r²SCAN gives LaCuSi (P6<sub>3</sub>/mmc) a mean interband ε2 from 800 to 2500 nm of 26. r2SCAN+rVV10 shifted to the HSE06 gap gives C20H18N2O8 (P-1) a refractive index at long wavelengths of 1.85, an electronic permittivity of 3.43, a refractive index at 589 nm of 1.96, a birefringence at long wavelengths of 0.678, a birefringence at 589 nm of 0.871 and an onset of direct absorption at 1 per μm of 3.34 eV. r2SCAN+rVV10 gives Na<sub>2</sub>MgHf<sub>2</sub>Te<sub>6</sub> (C2/m) a volume of 30.3 Å³ per atom. HSE06 gives CrCl<sub>3</sub>·6H<sub>2</sub>O (R-3c) a sizes of the largest moments within atomic spheres (Cr) of 2.45 μB. GGA-PBEsol gives the (110) Cs<sub>2</sub>TaBr<sub>2</sub>I<sub>4</sub> surface (C2/m) (12.9 Å film) a mean distance to the nearest neighbour of 2.913 Å, a distance between the film's outermost nuclei of 9.757 Å and a shortest distance between two atoms of 2.537 Å. r²SCAN gives HoAsSe (Pnma) (at 600 K) (remark: metallic, and in good metals electrons carry most of the heat; the lattice part leaves out scattering by electrons, so may be too high) a lattice thermal conductivity (a) of 1.3 W/(m K), a lattice thermal conductivity (b) of 3.7 W/(m K) and a lattice thermal conductivity (c) of 3.2 W/(m K). r²SCAN predicts that LaMg<sub>6</sub>In<sub>2</sub> (P4/mmm) has a plasma frequency of 4.54 eV, a rms Fermi velocity of 7.43 ×10⁵ m/s, a resistivity times mean free path of 19.0 ×10⁻¹⁶ Ω m², a lowest plasma frequency of 4.54 eV, a highest plasma frequency of 4.55 eV and a resistivity times mean free path along best axis of 18.8 ×10⁻¹⁶ Ω m². r2SCAN with HSE06 band edges predicts that Mg at the Sm position in Sm2O2(CN2) (P-3m1) (remark: further charges may be stable; 4f levels left out) has a transition level above valence band (0/-1) of 0.98 eV and a transition level below conduction band (0/-1) of 4.07 eV. G0W0@r2SCAN predicts that Ba5Nb4O15 (P-3m1) (atoms: as cut) has a computed band gap by G0W0 of 4.51 eV. In the lab, Ba5Nb4O15 (P-3m1) shows a band gap of 3.85 eV (layered perovskite). r2SCAN and r2SCAN+rVV10 predicts that Ga<sub>2</sub>S<sub>3</sub> (gallium(III) sulfide) (Cm) (remark: signs depend on the cell's orientation) has a Pockels coefficient (r21) of -1.26 pm/V, a Pockels coefficient (r51) of -0.97 pm/V, a Pockels coefficient (r23) of -0.74 pm/V and a Pockels coefficient (r11) of -0.18 pm/V. r2SCAN+rVV10 predicts that TlCuUTe<sub>3</sub> (Cmcm) has a volume of 30.7 Å³ per atom. r2SCAN+U gives Pu<sub>2</sub>F<sub>5</sub> (C2/c) a magnetic moment of 0.00 μB per atom. TASK predicts that NaLi<sub>2</sub>In<sub>3</sub>Se<sub>3</sub>S<sub>3</sub> (Cm) has a computed excess of the least direct gap over the band gap in TASK of 0.28 eV. HSE06 predicts that a N–N defect pair (N<sub>O</sub>–N<sub>O</sub>) in sinoite (disilicon dinitride oxide) has a net spin moment (charge +2) of 0 μB, a net spin moment (charge +1) of 1 μB, a net spin moment (charge 0) of 0 μB and a net spin moment (charge -2) of 0 μB. r2SCAN+rVV10 predicts that CHKN<sub>4</sub>O (P2<sub>1</sub>/c) has a distance to the next valence band of 0.00 eV. r²SCAN gives a neutral Ce-site vacancy (V_Ce) in Sn2Pd2Ce (P2_1/m) (in the cerium-rich limit) a unrelaxed formation energy of 4.01 eV and a change of net moment of 1.1 μB.